Compound & Space group & Theory & Remark & Result \\
\hline
monoclinic Pt₂BiSbAs₂ & No. 4 & SevenNet-l3i5 (machine-learned potential) & - & cell volume (12 atoms) 259.8 Å³ \\
tetragonal Au₅FBr₄ & No. 139 & SevenNet-0 (machine-learned potential) & doubtful: it relaxed to a cell whose proportions differ from the given one's by over 8% & cell volume V (20 atoms) 511.9 Å³; volume per atom 25.59 Å³ \\